Calculated properties

- tetragonal Al<sub>3</sub>ZnAu<sub>4</sub>Sr<sub>2</sub> (#115): r2SCAN meta-GGA Bader partial charge averaged over Sr sites 1.43 e, Bader partial charge averaged over Au sites -1.94 e, Bader partial charge averaged over Zn sites 0.27 e, Bader partial charge averaged over Al sites 1.54 e